DFT results

Within SevenNet-l3i5 (machine-learned potential), ScAlN₂ [Pmm2, no. 25] is found to have a cell volume of 121.0 Å³ and a number of formula units Z of 3.
CaAg2S2 [P-3m1] was studied in r2SCAN, where its unit cell volume (5 atoms) equals 103.6 Å³.
Cu₂Al₃ [P3̄m1, no. 164] was studied in PBEsol, where its unit cell volume equals 72.64 Å³ and its number of formula units Z equals 1.
Fe3Co2Si3 [P63/mcm] was studied in PBE, where its unit-cell volume equals 179.8 Å³ and its number of atoms in the cell equals 16.
Ag₂ClI [I4̄2d, no. 122] was studied in PET-OMAD-S (machine-learned potential), where its cell volume equals 470.9 Å³, its number of atoms in the cell equals 16 and its volume per atom equals 29.43 Å³.
BaYCuSe3 [P21/m] was studied in PET-OMat-S (machine-learned potential), where its conventional cell volume (12 atoms) equals 329.9 Å³ and its volume per atom equals 27.49 Å³.
Within rev-vdW-DF2, Bi3AsS3Te3 [Pm] is found to have a cell volume (10 atoms) of 288.5 Å³.
Within r2SCAN, BaCa2B12O21 [Pm] is found to have a cell volume V of 602.6 Å³ and a number of atoms in the cell of 72.
Within r2SCAN, LiFe₆PdN₂ [Cm, no. 8] is found to have a unit cell volume (Z = 4) of 444.0 Å³ and a volume per atom of 11.10 Å³.
Within r2SCAN+rVV10, ScOF [C2/m] is found to have a conventional cell volume (24 atoms) of 341.0 Å³.
Within GAM, Pb4ZnS4Te [Imm2] is found to have a cell volume (Z = 2) of 716.6 Å³.
TbPd₂As₂ [I4/mmm, no. 139] was studied in r2SCAN, where its unit cell volume (10 atoms) equals 184.4 Å³.
Zr4Sb2H [I4/mmm] was studied in r2SCAN, where its volume of the unit cell (14 atoms) equals 275.4 Å³.
PdGeSe [P2₁3, no. 198] was studied in r2SCAN+rVV10, where its conventional cell volume equals 222.0 Å³ and its number of formula units Z equals 4.
Within PBEsol, NaO₄Cl [P4₂/nmc, no. 137] is found to have a conventional cell volume (Z = 2) of 169.5 Å³ and a volume per atom of 14.12 Å³.
Within EAM (force field), AgAl₃ [I4/mmm, no. 139] is found to have a volume of the unit cell of 133.7 Å³ and a number of formula units Z of 2.